Calculated properties

With r2SCAN with HSE06 band edges, we obtain for interstitial H in orthorhombic copper zinc silicon sulfide (in the growth that favours it most) a formation energy (charge +1, Fermi level at VBM) of 1.02 eV and a formation energy (charge -1, Fermi level at VBM) of 3.27 eV.
Calculations on Mo on As's site in AgMgAsO4 (space group I-4) (in equilibrium with the phases into which the crystal would decompose) with r2SCAN with HSE06 band edges (remark: further charges may be stable) yield a formation energy (charge +1, Fermi level at VBM) of -1.00 eV.
Calculations on Sb vacancy in RhSbP (space group P21/c) (in the growth that favours it most) with r2SCAN with HSE06 band edges (remark: further charges may be stable) yield a formation energy (charge +3, Fermi level at VBM) of 3.13 eV, a formation energy (charge 0, Fermi level at VBM) of 2.94 eV and a formation energy (charge -1, Fermi level at VBM) of 3.48 eV.
Calculations on O vacancy in BaAu2O4 (space group I41/a) (in equilibrium with the phases into which the crystal would decompose) with r2SCAN with HSE06 band edges yield a formation energy (charge 0, Fermi level at VBM) of 1.36 eV, a formation energy (charge -1, Fermi level at VBM) of 3.60 eV and a formation energy (charge -2, Fermi level at VBM) of 6.45 eV.